HSE06 gives NaFeO2 (space group Fdd2, no. 43) an E_form of -1.7 eV/atom. Measurements on Na2Fe2O4 (phase not stated) find a formation enthalpy of -1330.5 kJ/mol (298 K). r²SCAN+rVV10 gives C8H14O12Sr2 (space group P21/c, no. 14) a mean phonon frequency ⟨ω⟩ for Sr atoms of 137 cm-1, a mean phonon frequency ⟨ω⟩ for H atoms of 1686 cm-1, a mean phonon frequency ⟨ω⟩ for C atoms of 922 cm-1 and a mean phonon frequency ⟨ω⟩ for O atoms of 448 cm-1. r²SCAN+rVV10 gives TlHCl4 (space group C2/c, no. 15) an energy above hull (E_hull) of 54 meV/atom, an atomization energy per atom of 2.44 eV/atom, a crystal density of 3.44 g/cm^3 and an energy of formation including the spin-orbit interaction of -0.767 eV/atom. r2SCAN gives LiMgPb2 (space group P4/mmm) a Vzz at the Li nucleus of 0.00 ×10²¹ V/m², a Vzz at the Mg nucleus of -0.04 ×10²¹ V/m², a quadrupole asymmetry parameter for magnesium of 0.51, an unsigned quadrupole coupling constant (QCC) of Mg of 0.205 MHz, a Mg NQR frequency ν_NQR (highest line) of 0.059 MHz and a Vzz at the Pb nucleus of -1.89 ×10²¹ V/m². r2SCAN gives Ti4Ru5In (space group P4/mmm) a 3d-projected local density of states at the Fermi level per eV per titanium atom of 0.17, a 4d-projected local density of states at the Fermi level per eV per ruthenium atom of 0.16, a 5s-projected local density of states at the Fermi level per eV per indium atom of 0.006 and a 5p-projected local density of states at the Fermi level per eV per indium atom of 0.16. HSE06 predicts that Ca3Mo2O7 (space group Cmc21, no. 36) has a calculated direct gap Eg^dir of 1.69 eV, a crystal density of 4.67 g/cm^3 and an energy relative to the most stable decomposition products of 34 meV/atom. r2SCAN gives TiIr5 (space group Cmmm, no. 65) a Fermi-level DOS including spin-orbit effects of 0.80 per eV per atom and a cohesion energy calculated with SO coupling of 6.59 eV/atom. r2SCAN predicts that PdPtS2 (space group Pmmm, no. 47) has a root mean square displacement (RMSD) of S along the crystallographic a axis at 298 K of 0.087 Å, a S rms displacement from equilibrium along b, ⟨u_b²⟩^(1/2), at 298 K of 0.081 Å and a u_rms of S along c at 298 K of 0.070 Å. r2SCAN gives Ba3MgTa2O9 (space group P-3m1) (at 9 GPa) (remark: doubtful) a mh* (harmonic average over directions) of 1.261 m0. r2SCAN gives Ca3Ge2Si2 (space group Immm, no. 71) an ε1 at 633 nm of 4.2 and an ε2 at 633 nm of 6.0. r2SCAN gives CuScOS (space group R-3m, no. 166) an average volume per atom of 14 Å³/atom. HSE06 gives a chlorine interstitial in BaPtCl6 (space group C2/c, no. 15) a trap level Et − Ev (1+/0) of 1.83 eV, a trap depth Ec − Et (1+/0) of 1.27 eV, a trap level Et − Ev (0/1-) of 2.19 eV and a trap depth Ec − Et (0/1-) of 0.91 eV. HSE06 gives GaRh3O6 (space group R-3, no. 148) a calculated direct gap Eg^dir of 3.17 eV. r2SCAN gives CaSn3 (space group P4mm, no. 99) a Vzz at the Ca nucleus of -0.02 ×10²¹ V/m². PBEsol gives Ta2MoOs (space group Fm-3m, no. 225) (on the lattice of Ta2MoFe) a calculated Eg of 0.0 eV. HSE06 predicts that an indium atom occupying a germanium lattice site in Ti4Co7Ge6 (space group Im-3m, no. 229) (1 in 12) has a mean density of states in a window of roughly ±0.4 eV centred on EF of 0.557 states/eV per atom. r2SCAN gives ordered Zn3Ga0.5Al0.5 (space group P4/mmm, no. 123) a NN Zn–Al separation of 2.76 Å, a NN Zn–Ga separation of 2.76 Å and a closest Zn–Zn contact distance of 2.76 Å. r2SCAN predicts that Ho6WN6F6 (space group R-3) (remark: 4f moments left out) has a net spin moment of 0.0 μB/atom. r²SCAN+U gives NaCrTi2O6 (space group C2/c) a conduction-band effective mass of 6.80 m0. RS-DDH gives tetragonal scheelite BiVO4 (space group I41/a, no. 88) (+2% uniaxial strain along [001]) a calculated Eg^dir of 3.498 eV. r2SCAN predicts that Mg2Zn2Ga7 (space group C2/m, no. 12) has a density of states at the Fermi energy of 0.30 per eV per atom. r2SCAN gives Hf2Co3Pt3 (space group Pmmm, no. 47) a Hf local moment of -0.20 μ_B. r2SCAN predicts that Hf3PdSb7 (space group Pmm2, no. 25) has a crystal density of 9.43 g/cm^3, an energy relative to the most stable decomposition products of 95 meV/atom, an atomization energy per atom of 4.11 eV/atom and a Fermi-level density of states of 0.37 per eV per atom. r2SCAN predicts that PtAuF6 (space group P-1, no. 2) has an energy above hull (E_hull) of 0.0 meV/atom, an atomization energy per atom of 3.11 eV/atom, a crystal density of 7.52 g/cm^3 and an energy of formation including the spin-orbit interaction of -1.332 eV/atom. r²SCAN+rVV10 predicts that an orthorhombic Cu3Sn(100)/SiO2(101) [P41212] junction has a minimum interfacial distance of 2.03 Å. r²SCAN+rVV10 with HSE06 band edges gives sodium in an interstitial position in zinc-blende InP (in the growth that favours it most) a defect formation energy with EF halfway between the VBM and CBM of 0.49 eV. r2SCAN predicts that MgAg7Ga2Sn2 (space group Cmmm, no. 65) has a ⟨V_Bader⟩(Mg) of 6.2 Å^3, a ⟨V_Bader⟩(Ag) of 20.3 Å^3, a ⟨V_Bader⟩(Ga) of 17.7 Å^3 and a ⟨V_Bader⟩(Sn) of 22.4 Å^3. r2SCAN predicts that Au12Zn6Ge (space group R-3) has a worst-axis ρ0λ of 16.2 ×10⁻¹⁶ Ω m². r²SCAN + spin-orbit coupling gives NiFeTe3 (space group P-6c2, no. 188) an anisotropy constant K of 0.88 MJ/m³ and a MAE of 0.61 meV per magnetic atom. r2SCAN predicts that the (11-26) surface of AgAsO3 (space group R-3) has a γ_surf of 0.5 J m⁻². G0W0 with spin-orbit coupling gives GeTeO5 (space group P-1, no. 2) a calculated Eg of 4.7 eV. r2SCAN predicts that LiNi8O9 (space group R-3, no. 148) has a net spin moment of 0.0 μB/atom.